Computed values

Zn2PtO4 (P4122) by hybrid DFT (HSE06) => total spin moment 0.00 μB/formula unit
Mg36Bi12N11 (P4/mmm) by DFT (r2SCAN) => net moment 0.00 μB per formula unit
roquesite (copper indium sulfide) by r²SCAN+rVV10 => magnetic moment 0.00 μB per formula unit
KCaCo2N2 (P-4m2) by DFT (r2SCAN) => total magnetic moment 0.00 μB per formula unit